Calculated properties

compound  space group  system  theory  remark  result
cubic CeO2  -  Cr interstitial, in the growth environment that most promotes this defect  r2SCAN with HSE06 band edges  further charges may be stable  formation energy (charge +6, Fermi level at VBM) -7.12 eV; formation energy (charge +5, Fermi level at VBM) -7.06 eV; formation energy (charge +4, Fermi level at VBM) -6.44 eV; formation energy (charge +3, Fermi level at VBM) -4.90 eV; formation energy (charge +2, Fermi level at VBM) -2.53 eV
cubic Bi12SnO20  I23, No. 197  vacant O site, Wyckoff position 8c at (0.19, 0.19, 0.19), growth conditions giving the defect its lowest formation energy  r2SCAN with HSE06 band edges  further charges may be stable  formation energy (charge +2, Fermi level at VBM) -3.15 eV; formation energy (charge +1, Fermi level at VBM) -0.47 eV; formation energy (charge 0, Fermi level at VBM) 1.76 eV
triclinic Pb6B10O21  P-1, No. 2  Si replacing B, 2i site, fractional coordinates 0.44, 0.57, 0.8, growth regime where this defect forms most readily  r2SCAN with HSE06 band edges  -  formation energy (charge +1, Fermi level at VBM) -1.34 eV; formation energy (charge 0, Fermi level at VBM) 1.97 eV; formation energy (charge -1, Fermi level at VBM) 6.05 eV
Ag2ZnSiS4  Pmn21  P on Si's site, in the growth that favours it most  r2SCAN with HSE06 band edges  -  formation energy (charge +1, Fermi level at VBM) -0.23 eV; formation energy (charge 0, Fermi level at VBM) 1.63 eV; formation energy (charge -1, Fermi level at VBM) 3.24 eV
rhombohedral CaSnF6  R-3, No. 148  H interstitial, in the growth environment that most promotes this defect  r2SCAN with HSE06 band edges  -  formation energy (charge +1, Fermi level at VBM) -3.72 eV; formation energy (charge 0, Fermi level at VBM) 2.61 eV; formation energy (charge -1, Fermi level at VBM) 8.74 eV
orthorhombic Hg2GeO4  Fddd, No. 70  vanadium replacing Ge, at the chemical potentials of the host's decomposition phases  r2SCAN+rVV10 with HSE06 band edges  -  formation energy (charge +1, Fermi level at VBM) -1.79 eV
tetragonal Cd2SnSiP4  I-4, No. 82  Al replacing Si, in the growth environment that most promotes this defect  r2SCAN with HSE06 band edges  -  formation energy (charge +1, Fermi level at VBM) 0.76 eV; formation energy (charge 0, Fermi level at VBM) 1.14 eV; formation energy (charge -1, Fermi level at VBM) 1.18 eV
orthorhombic Cu3PSe4  Pmn2_1, No. 31  Se interstitial, in the growth environment that most promotes this defect  r2SCAN with HSE06 band edges  further charges may be stable  formation energy (charge 0, Fermi level at VBM) 1.88 eV; formation energy (charge -1, Fermi level at VBM) 3.12 eV; formation energy (charge -2, Fermi level at VBM) 4.53 eV